DFT results

Ca<sub>5</sub>Sb<sub>3</sub> (space group P6<sub>3</sub>/mcm) / r²SCAN+rVV10 / mean Bader charge (Ca): 1.33 e / mean Bader charge (Sb): -2.14 e
eta-AuSn4 (space group Ccce) / r²SCAN / mean Bader charge (Au): -1.00 e / mean Bader charge (Sn): 0.25 e
C<sub>9</sub>H<sub>14</sub>N<sub>2</sub>O<sub>6</sub> (space group P2<sub>1</sub>) / r²SCAN+rVV10 / mean Bader charge (C): 0.74 e / mean Bader charge (H): 0.25 e / mean Bader charge (O): -1.24 e / mean Bader charge (N): -1.34 e
Ti3Au4In (space group P4/mmm) / r²SCAN / mean Bader charge (Ti): 1.42 e / mean Bader charge (Au): -1.15 e / mean Bader charge (In): 0.35 e
Na5Nd4Si4O16F (space group I-4) / r²SCAN / mean Bader charge (Na): 0.89 e / mean Bader charge (Nd): 2.27 e / mean Bader charge (Si): 3.30 e / mean Bader charge (O): -1.62 e / mean Bader charge (F): -0.86 e
Mg4In3Bi (space group Pmma) / r²SCAN / mean Bader charge (Mg): 1.40 e / mean Bader charge (In): -1.36 e / mean Bader charge (Bi): -1.51 e
Sr2MgAu3Ga4 (space group P-4m2) / r²SCAN / mean Bader charge (Sr): 1.41 e / mean Bader charge (Mg): 1.46 e / mean Bader charge (Au): -1.29 e / mean Bader charge (Ga): -0.10 e
Nb4SiSe8 (space group R3m) / r²SCAN / mean Bader charge (Nb): 1.34 e / mean Bader charge (Si): 1.88 e / mean Bader charge (Se): -0.91 e
ThMn<sub>2</sub>Ge<sub>2</sub> (space group I4/mmm) / r²SCAN / mean Bader charge (Th): 1.66 e / mean Bader charge (Mn): 0.40 e / mean Bader charge (Ge): -1.23 e
SrCl6F2 (space group P-1) / r²SCAN+rVV10 / mean Bader charge (Sr): 1.73 e / mean Bader charge (Cl): -0.02 e / mean Bader charge (F): -0.81 e
rubidium potassium neptunium oxide RbK4Np3O12 (space group No. 139) / r²SCAN+U / mean Bader charge (Rb): 0.87 e / mean Bader charge (K): 0.88 e / mean Bader charge (Np): 2.87 e / mean Bader charge (O): -1.08 e
KCaPuCl<sub>6</sub> (space group P-31c) / r²SCAN+U / mean Bader charge (K): 0.89 e / mean Bader charge (Ca): 1.60 e / mean Bader charge (Pu): 2.07 e / mean Bader charge (Cl): -0.76 e
erbium trialuminide (space group R-3m) / r²SCAN / mean Bader charge (Er): 1.17 e / mean Bader charge (Al): -0.39 e
Sc<sub>4</sub>Ir<sub>5</sub>In (space group P4/mmm) / r²SCAN / mean Bader charge (Sc): 1.64 e / mean Bader charge (Ir): -1.47 e / mean Bader charge (In): 0.81 e
Sc<sub>2</sub>CuAu<sub>2</sub>ZnAl<sub>2</sub> (space group P-4m2) / r²SCAN / mean Bader charge (Sc): 1.56 e / mean Bader charge (Cu): -0.71 e / mean Bader charge (Au): -2.09 e / mean Bader charge (Zn): -0.56 e / mean Bader charge (Al): 1.16 e
WSeS (space group P-6m2) / r²SCAN+rVV10 / mean Bader charge (W): 1.31 e / mean Bader charge (Se): -0.57 e / mean Bader charge (S): -0.74 e
Zr<sub>2</sub>Zn<sub>2</sub>C (space group R-3m) / r²SCAN / mean Bader charge (Zr): 1.53 e / mean Bader charge (Zn): -0.46 e / mean Bader charge (C): -2.14 e
Mg4Pd5Au4 (space group I4/m) / r²SCAN / mean Bader charge (Mg): 1.62 e / mean Bader charge (Pd): -0.68 e / mean Bader charge (Au): -0.77 e
RbNaZn<sub>3</sub>O<sub>4</sub> (space group Cm) / r²SCAN / mean Bader charge (Rb): 0.82 e / mean Bader charge (Na): 0.85 e / mean Bader charge (Zn): 1.23 e / mean Bader charge (O): -1.34 e
MnRhP<sub>2</sub> (space group Pmc2<sub>1</sub>) / r²SCAN / mean Bader charge (Mn): 0.80 e / mean Bader charge (Rh): -0.02 e / mean Bader charge (P): -0.39 e
C<sub>8</sub>H<sub>6</sub>N<sub>2</sub>O<sub>5</sub>W (space group P-1) / r²SCAN+rVV10 / mean Bader charge (W): 1.65 e / mean Bader charge (C): 0.73 e / mean Bader charge (O): -1.21 e / mean Bader charge (N): -1.27 e / mean Bader charge (H): 0.19 e
C<sub>12</sub>H<sub>9</sub>BrCl<sub>3</sub>NO (space group P-1) / r²SCAN+rVV10 / mean Bader charge (C): 0.10 e / mean Bader charge (H): 0.22 e / mean Bader charge (O): -1.23 e / mean Bader charge (N): -1.21 e / mean Bader charge (Br): -0.12 e / mean Bader charge (Cl): -0.22 e
CeHO (space group P4/nmm) / r²SCAN / mean Bader charge (Ce): 2.02 e / mean Bader charge (O): -1.35 e / mean Bader charge (H): -0.67 e
LiMoSb<sub>2</sub>O<sub>8</sub> (space group Cmmm) / r²SCAN+U / mean Bader charge (Li): 0.91 e / mean Bader charge (Mo): 2.74 e / mean Bader charge (Sb): 3.09 e / mean Bader charge (O): -1.23 e
CuMg<sub>14</sub>NiO<sub>16</sub> (space group Pmmm) / r²SCAN+U / mean Bader charge (Cu): 1.16 e / mean Bader charge (Mg): 1.74 e / mean Bader charge (Ni): 1.25 e / mean Bader charge (O): -1.68 e
ScCoIr<sub>2</sub>B (space group P4/mmm) / r²SCAN / mean Bader charge (Sc): 1.71 e / mean Bader charge (Co): 0.18 e / mean Bader charge (Ir): -0.88 e / mean Bader charge (B): -0.13 e
LaP2 (space group P21/c) / r²SCAN / mean Bader charge (La): 1.67 e / mean Bader charge (P): -0.83 e
K2Y2NpS6 (space group C2/m) / r²SCAN+rVV10 / mean Bader charge (K): 0.82 e / mean Bader charge (Y): 2.03 e / mean Bader charge (Np): 2.05 e / mean Bader charge (S): -1.29 e
Rb2AgInAs2 (space group Ibam) / r²SCAN+rVV10 / mean Bader charge (Rb): 0.73 e / mean Bader charge (Ag): 0.06 e / mean Bader charge (In): 0.70 e / mean Bader charge (As): -1.10 e
Zr<sub>2</sub>N<sub>2</sub>Se (space group Immm) / r²SCAN / mean Bader charge (Zr): 2.33 e / mean Bader charge (N): -1.70 e / mean Bader charge (Se): -1.25 e
ScRhGa<sub>5</sub> (space group P4/mmm) / r²SCAN / mean Bader charge (Sc): 1.44 e / mean Bader charge (Rh): -1.08 e / mean Bader charge (Ga): -0.07 e
Cs<sub>2</sub>B<sub>12</sub>Br<sub>12</sub> (space group R-3) / r²SCAN+rVV10 / mean Bader charge (Cs): 0.85 e / mean Bader charge (B): 0.46 e / mean Bader charge (Br): -0.60 e